TcRu₂RhB₆ in P6̄m2 / two-component LDA / lifetime of delocalized positrons in the perfect lattice 105 ps